Ti2TaVO8 (Pmm2)
functional: PBEsol
volume of the unit cell (12 atoms): 205.4 Å³
volume per atom: 17.12 Å³

ordered AlP0.875Sb0.125 (Cm)
functional: PET-OMat-S (machine-learned potential)
volume of the unit cell (32 atoms): 699.5 Å³

beta-brass (CuZn) (Pm-3m)
functional: RPBE
volume of the unit cell: 26.62 Å³
number of formula units Z: 1

InBi (P4/nmm)
functional: PBE
volume of the unit cell: 125.1 Å³
number of atoms in the cell: 4

NaBa2Cu3As3 (P-62m)
functional: r2SCAN
volume of the unit cell: 214.9 Å³
number of formula units Z: 1

CuF2 (C2/m)
functional: r²SCAN+U
volume of the unit cell (Z = 6): 206.1 Å³
volume per atom: 11.45 Å³

Cd3Mg5Te8 (R3m)
functional: PBEsol
volume of the unit cell (hexagonal axes): 1618 Å³
number of formula units Z: 3

Sc4SeS4 (C2/m)
functional: r2SCAN
volume of the unit cell: 365.6 Å³
number of formula units Z: 2

Ta2SiTe4 (P2_1/c)
functional: r2SCAN
volume of the unit cell (14 atoms): 383.0 Å³

GeIr2Se2S (P21)
functional: r²SCAN+rVV10
volume of the unit cell (Z = 2): 204.8 Å³

NbV7Ru4 (Cm)
functional: PBEsol
volume of the unit cell (24 atoms): 321.4 Å³

Na2UO4 (P2/m)
functional: r²SCAN+rVV10
volume of the unit cell: 951.3 Å³
number of formula units Z: 9

AuYO2 (P6_3/mmc)
functional: SevenNet-0 (machine-learned potential)
volume of the unit cell (8 atoms): 119.9 Å³
volume per atom: 14.98 Å³

HfVO4 (Pc)
functional: PBEsol
volume of the unit cell (Z = 2): 124.5 Å³

GaSb3Se6 (P2_1/m)
functional: r²SCAN+rVV10
volume of the unit cell: 547.8 Å³
number of atoms in the cell: 20

Ba2SiTe5 (Pnma)
functional: r²SCAN+rVV10
volume of the unit cell (32 atoms): 1127 Å³

LiBiCr2O8 (I-4)
functional: r²SCAN+rVV10
volume of the unit cell: 283.7 Å³
number of atoms in the cell: 24

Ir2PdGa (P4/mmm)
functional: r2SCAN
volume of the unit cell: 57.08 Å³
number of atoms in the cell: 4
volume per atom: 14.27 Å³

SrCaCdAsSb (Cmc2_1)
functional: HSE06
volume of the unit cell: 593.4 Å³
number of atoms in the cell: 20

HfZrPtSe6 (P3m1)
functional: optB88-vdW
volume of the unit cell (9 atoms): 220.4 Å³

AsTe (Fm-3m)
functional: PBEsol
volume of the unit cell: 200.2 Å³
number of atoms in the cell: 8
volume per atom: 25.03 Å³

Ca3Ge2As4 (P2_1/c)
functional: r²SCAN+rVV10
volume of the unit cell: 873.7 Å³
number of atoms in the cell: 36

ordered MoAs0.75P0.25 (C2)
functional: PET-OMat-S (machine-learned potential)
volume of the unit cell: 254.7 Å³
number of atoms in the cell: 16

GdScS3 (Pnma)
functional: HSEsol
volume of the unit cell: 418.0 Å³
number of formula units Z: 4